Computed values

| Compound | Space group | Method | Result |
|---|---|---|---|
| CdO₄Sn₃ | Amm2 | rVV10 | unit cell volume (16 atoms) 293.3 Å³ |
| ClF₂K₃ | P3̄m1 | MS1 | unit cell volume 139.6 Å³; number of atoms in the cell 6 |
| InGa3Al3As7 | R3m | r2SCAN+D4 | unit-cell volume (hexagonal axes) 980.0 Å³; number of atoms in the cell 42; volume per atom 23.33 Å³ |
| Ir₃LaRh₂ | P6/mmm | PBEsol | conventional cell volume 103.2 Å³; number of formula units Z 1 |
| hcp Zn | P63/mmc | SCAN | unit-cell volume (2 atoms) 28.92 Å³ |
| FeH₂O₇P₂ | C2/c | r2SCAN+U | unit cell volume 503.0 Å³; number of formula units Z 4 |
| Se₂Y₅ | C2/c | LDA | volume of the conventional unit cell 717.1 Å³; number of atoms in the cell 28 |
| ordered Ga₀.₂₅Al₀.₇₅N | P4̄m2 | CHGNet 0.3.0 (machine-learned potential) | cell volume V (8 atoms) 87.09 Å³ |
| IrTa₂ | I4/mcm | r2SCAN | volume of the conventional unit cell 208.2 Å³; number of atoms in the cell 12 |
| CO₂ | Cmce | LDA | volume of the conventional unit cell (Z = 4) 136.6 Å³ |
| Au₂Ni₃PdTa₂ | I2₁2₁2₁ | SevenNet-l3i5 (machine-learned potential) | cell volume (32 atoms) 467.8 Å³ |
| Cl₂EuF₂Sr | P4mm | r2SCAN | unit cell volume (Z = 1) 117.7 Å³ |
| Ho3Co2Si3 | Cmcm | PBE | volume of the unit cell (Z = 4) 572.8 Å³ |
| CsHoTe₃Zn | Cmcm | HSE06+D3 | conventional cell volume (Z = 4) 802.6 Å³ |
| Ba8FeRh4 | Pm-3m | PBE | conventional cell volume (Z = 1) 453.1 Å³; volume per atom 34.85 Å³ |
| PbSnTe₂ | R3̄m | PBEsol | unit cell volume (hexagonal axes) 387.1 Å³; number of atoms in the cell 12 |
| Ge₂Na₂Se₅ | Pna2₁ | r2SCAN+rVV10 | volume of the unit cell 947.5 Å³; number of atoms in the cell 36; volume per atom 26.32 Å³ |
| CH₄N₂O | P2₁2₁2 | rVV10 | volume of the unit cell 134.2 Å³; number of formula units Z 2 |
| Bi₂CoIn₆ | P6̄2m | r2SCAN+rVV10 | unit cell volume 225.5 Å³; number of atoms in the cell 9 |
| ordered CuNI₀.₅Br₀.₅ | Pmn2₁ | r2SCAN | conventional cell volume 278.6 Å³; number of atoms in the cell 12; volume per atom 23.22 Å³ |
| AuInSeTe | R3m | PBE | unit-cell volume (hexagonal axes) 388.0 Å³; number of atoms in the cell 12 |
| ordered ZnS₀.₅Se₀.₅ | Cm | MACE-MPA-0 (machine-learned potential) | unit-cell volume (24 atoms) 528.0 Å³ |
| rock-salt SnS | Fm-3m | HSE06 | unit cell volume (8 atoms) 194.3 Å³ |
| AlNbTa₆ | I2₁2₁2₁ | r2SCAN | conventional cell volume (Z = 4) 569.6 Å³; volume per atom 17.80 Å³ |